| Formula | Symmetry | System | Method | Result |
|---|---|---|---|---|
| Ba2Bi3Sb2 | C2/m | 121Sb Mössbauer spectrum | r²SCAN+rVV10 | isomeric shift of Sb referred to InSb -1.66 mm/s; e²qQ for Sb 10.36 mm/s; electric field gradient (EFG) Vzz at antimony nuclei -23.6 ×10²¹ V/m²; EFG asymmetry parameter η at the Sb site 0.88 |
| BiScSbO6 | P-31c | 121Sb Mössbauer spectrum | r²SCAN | isomeric shift of Sb referred to InSb 8.02 mm/s; e²qQ for Sb -1.83 mm/s; electric field gradient (EFG) Vzz at antimony nuclei 4.17 ×10²¹ V/m²; EFG asymmetry parameter η at the Sb site 0.00 |
| Mg₂Pt₅Sb | Pbam | recoil-free γ-ray resonance absorption by antimony-121 | r²SCAN | isomeric shift of Sb referred to InSb 2.55 mm/s; e²qQ for Sb -3.09 mm/s; electric field gradient (EFG) Vzz at antimony nuclei 7.06 ×10²¹ V/m²; EFG asymmetry parameter η at the Sb site 0.14 |
| CoLiSbSc | F4̄3m | recoil-free γ-ray resonance absorption by antimony-121 | r²SCAN | isomeric shift of Sb referred to InSb 3.28 mm/s; e²qQ for Sb 0.00 mm/s |